{"compound": "zinc monoxide", "system": "Sb_i diffusion, wurtzite, triply positive", "method": "RPA+ on HSE06's orbitals", "remark": "In r2SCAN a form with the displaced host atom further from the guest, or the host further rearranged, lies up to 0.3 eV below the lowest compact form; this method missed its lab check", "diffusion barrier in the (0 0 1) plane [eV]": 1.05}
{"compound": "strontium titanium trioxide", "system": "Cu_i diffusion, tetragonal, singly positive", "method": "r2SCAN", "remark": "this method missed its lab check", "ΔE_m for three-dimensional migration [eV]": 1.15}